Compound & Space group & System & observed & Method & Remark & Result \\
\hline
monoclinic scandium zirconium oxide Sc$_6$Zr$_2$O & C2/m & - & - & r2SCAN & - & Fermi-level density of states 1.09 per eV per atom \\
cubic RhSbSe & P2$_1$3 & - & - & r2SCAN & - & κ$_{lat}$ along the a axis at 300 K from the phonon Boltzmann equation in r2SCAN 16.13 W/(m·K); lattice thermal conductivity along the b axis at 300 K (BTE, r2SCAN) 16.13 W/(m·K); c-axis lattice thermal conductivity at 300 K from the Boltzmann transport equation with r2SCAN 16.13 W/(m·K); cutoff MFP giving half of the total lattice thermal conductivity at 300 K by the BTE with the r2SCAN meta-GGA 87.4 nm; average LTC at 300 K excluding isotope scattering, from r2SCAN Boltzmann transport calculations 16.98 W/(m·K); τ$_{4ph}$⁻¹/τ$_{tot}$⁻¹ for heat-carrying modes (r2SCAN-BTE, T = 300 K) 3.8 % \\
cubic ScPd intermetallic & Pm$\bar{3}$m & - & a = 3.283 Å (CsCl type) & rev-vdW-DF2 & - & unit cell dimension a 3.286 Å \\
tetragonal ruthenium aluminum boride Ru$_2$AlB$_2$ & I4/mmm & - & - & r2SCAN & - & hyperbolic bandwidth 1.24 eV; mean ε2 over 800–2500 nm (interband only, no Drude term) 8.9 \\
Ne & Im-3m & +1% biaxial strain in the (001) plane & unstrained Ne (solid, Fm-3m): band gap = 21.42 eV (Wannier exciton series limit, exciton absorption spectra) & rVV10 & - & calculated energy gap 11.74 eV \\
tetragonal K$_2$PCl$_5$ & I4mm & - & - & HSE06 & doubtful: it includes the strain energy of another functional's geometry & E$_{form}$ -1.31 eV per atom \\
CuNbO3F & P-1 & O 1s core level, reference: IrO2, in space group 136 & - & r2SCAN & - & initial-state BE shift -2.65 eV \\
tetragonal calcium squarate (CaC$_4$O$_4$) & I4$_1$/amd & - & - & r2SCAN shifted to the HSE06 gap & - & n(E ⊥ c) at 589 nm 1.61; refractive index at 589 nm for light polarized along c 2.03 \\
monoclinic sodium manganese neptunium selenide Na$_3$Mn$_2$NpSe$_6$ & C2/m & - & - & r2SCAN & - & E$_{form}$ -1.28 eV per atom \\
cubic TiCo$_4$Pt intermetallic & F$\bar{4}$3m & - & - & SevenNet-l3i5 (machine-learned potential) & - & lowest Γ-point phonon frequency excluding acoustic modes (imaginary reported as negative) -89.61 1/cm \\
LaCoCuSi2 & P4/nmm & - & - & PET-OMat-S (machine-learned potential) & - & G$_{Hill}$ 49.59 GPa; polycrystalline Young's modulus (Hill) 129.6 GPa; elastic constant C$_{11}$ 177.1 GPa; elastic constant C$_{12}$ 63.67 GPa; elastic constant C$_{13}$ 87.63 GPa; elastic constant C$_{33}$ 173.0 GPa \\
rhombohedral manganese hafnium selenide MnHf$_3$Se$_8$ & R$\bar{3}$m & - & - & r2SCAN + spin-orbit coupling & - & orbital moment per Mn atom (M ∥ a) 0.027 μ_B \\